## VF4 (P21/c)
r2SCAN+U+rVV10 results
effective hole mass along the crystallographic c axis: 3.9 mₑ
hole effective mass along b: 45 mₑ

## CaCoTeO6 (C2)
r2SCAN+U results
single-crystal elastic constant C46: -14.6 GPa